Compound, Space group, System, Method, Remark, Result
RbMgBO3, P2_13, free carriers (electrons), r2SCAN+SOC, -, maximum PF/τ at room temperature 3.0 ×10¹⁰ W/(m K² s); maximum PF/τ at 600 K 8.2 ×10¹⁰ W/(m K² s); maximum PF/τ at 900 K 15 ×10¹⁰ W/(m K² s)
CuAs3O8, C2/m, holes, r2SCAN+SOC, "The undoped crystal's own electrons and holes change the coefficient by 10 μV/K or more up to 10²⁰ per cm³ at 300 K, up to 10²¹ at 600 K and up to 10²¹ at 900 K, and the second set's often at heavier doping and lower temperature too. Those values, of which some even have their sign reversed, hang on the gap, and on giving electrons and holes the same relaxation time. r2SCAN usually makes a gap too narrow. HSE06 gives these bands a gap of 0.96 eV; The holes are so heavy that they may hop rather than move in bands, which the calculation assumes", maximum PF/τ at room temperature 16 ×10¹⁰ W/(m K² s); maximum PF/τ at 600 K 7.4 ×10¹⁰ W/(m K² s)
cubic BaSnO3, Pm-3m, holes, r2SCAN+SOC, -, maximum PF/τ at room temperature 32 ×10¹⁰ W/(m K² s); maximum PF/τ at 600 K 60 ×10¹⁰ W/(m K² s); maximum PF/τ at 900 K 80 ×10¹⁰ W/(m K² s)
Mg3ZnS4, P-43m, free carriers (electrons), r2SCAN+SOC, -, maximum PF/τ at room temperature 2.1 ×10¹⁰ W/(m K² s); maximum PF/τ at 600 K 7.1 ×10¹⁰ W/(m K² s); maximum PF/τ at 900 K 20 ×10¹⁰ W/(m K² s)
Ga2S3, I4_1md, free carriers (electrons), r2SCAN+SOC, -, maximum PF/τ at room temperature 14 ×10¹⁰ W/(m K² s); maximum PF/τ at 600 K 36 ×10¹⁰ W/(m K² s); maximum PF/τ at 900 K 54 ×10¹⁰ W/(m K² s)
CaAgSeF, P4/nmm, holes, HSE06+SOC, -, "max. power factor/τ (Seebeck magnitude ≥ 100 μV/K, T = 300 K) 16 ×10¹⁰ W/(m K² s)"
Na2UTeO7, Ama2, free carriers (electrons), r2SCAN+SOC, "The electrons are so heavy that they may hop rather than move in bands, which the calculation assumes", maximum PF/τ at room temperature 1.4 ×10¹⁰ W/(m K² s); maximum PF/τ at 600 K 0.99 ×10¹⁰ W/(m K² s); maximum PF/τ at 900 K 0.91 ×10¹⁰ W/(m K² s)
Rb2Te5, C2/m, holes, r2SCAN+SOC, "The undoped crystal's own electrons and holes change the coefficient by 10 μV/K or more up to 10¹⁸ per cm³ at 600 K and up to 10¹⁹ at 900 K, and the second set's often at heavier doping and lower temperature too. Those values, of which some even have their sign reversed, hang on the gap, and on giving electrons and holes the same relaxation time. r2SCAN usually makes a gap too narrow. HSE06 gives these bands a gap of 0.76 eV", "max. power factor/τ (Seebeck magnitude ≥ 100 μV/K, T = 300 K) 3.1 ×10¹⁰ W/(m K² s)"